Computed values

With r2SCAN, we obtain for Pb1 Pd1 Rh1 (Pnma) a unit cell volume of 207.2 Å³, a number of formula units Z of 4 and a volume per atom of 17.27 Å³.